First-principles data

1. NbIr3 (Pm-3m): revPBE elastic constant C44 242.7 GPa, Poisson's ratio (Hill average) 0.238, longitudinal speed of sound in a polycrystal 5.604 km/s, transverse speed of sound in a polycrystal 3.287 km/s, elastic Debye temperature 438.3 K